With r2SCAN, we obtain for Ce₃LaNa₄S₈ (R-3m, #166) an energy separation to the next valence band of the same spin of 0.00 eV and an absolute VBM↑–VBM↓ separation of 0.03 eV.
With r2SCAN+U, we obtain for AgF₈Fe₂ (C2/m, #12) an energy separation to the next valence band of the same spin of 0.25 eV.
With r2SCAN, we obtain for BaO₈P₂Sb (P-3, #147) an energy separation to the next valence band of the same spin of 2.27 eV.
Calculations on GaO₆OsSr (P312, #149) with r2SCAN yield an energy separation to the next valence band of the same spin of 1.53 eV.
Calculations on Au2ScO4 (C2/c) with r2SCAN yield an energy separation to the next valence band of the same spin of 0.00 eV.
Calculations on CdCl₆InPu (P-31c, #163) with r2SCAN+rVV10 yield an energy separation to the next valence band of the same spin of 0.00 eV and an absolute VBM↑–VBM↓ separation of 0.69 eV.
With r2SCAN, we obtain for F₆KLiNp (P-31c, #163) an energy separation to the next valence band of the same spin of 0.00 eV.
Calculations on Cl₄I₂ReTl₂ (C2/m, #12) with r2SCAN+rVV10 yield an energy separation to the next valence band of the same spin of 0.00 eV.